Simulation summary

Li2MgAl in #225 by DFT-PBE => conventional cell volume (16 atoms) 276.3 Å³
Ag3LiS2 in #166 by SCAN+rVV10 => conventional cell volume (hexagonal axes) 414.6 Å³, number of formula units Z 3
Cd3S2Te in #156 by DFT-PBEsol => conventional cell volume (Z = 1) 166.3 Å³
MgPt2In in #139 by SevenNet-l3i5 (machine-learned potential) => conventional cell volume (8 atoms) 134.8 Å³